Simulation summary

PET-MAD-S 1.6+D3(BJ) (machine-learned potential) predicts that C2As2F12N2Te4 (P21/c) (at 1 GPa) has a V/N of 17.4 Å³/atom.